Computed values

Mg3Zr2In3 (Pmmm) by r2SCAN -> unit-cell volume (8 atoms) 171.2 Å³